{"compound": "Sc2NbNi9", "space_group": "P4/mmm", "method": "r2SCAN", "remark": "the magnetic order is undecided", "magnetic moment [μB/formula unit]": 0.23}
{"compound": "Li5Mn3F12", "space_group": "P1", "method": "r²SCAN+U", "magnetic moment [μB/formula unit]": 0.00}
{"compound": "Ni4Nb2O9", "space_group": "C2/c", "method": "r²SCAN+U", "magnetic moment per formula unit [μB]": 0.00}
{"compound": "Na2TaH6", "space_group": "P-62m", "method": "r2SCAN", "total spin moment per formula unit [μB]": 0.00}